Calculated properties

monoclinic AlBInSb$_{3}$ (Cc, #9); PBEsol; energy relative to the Cm order with 71% unlike pairs: 0.723 meV/atom